Compound	Space group	Functional	Undoped carriers of each sign (600 K) [per cm³]	Undoped carriers of each sign (900 K) [per cm³]
Sr2Zn2Sb2O	P63/mmc	HSE06 + spin-orbit coupling	3e+15	1.2e+17